C10H13IO5S [P-1]; r²SCAN+rVV10; conventional cell volume (Z = 2): 621.0 Å³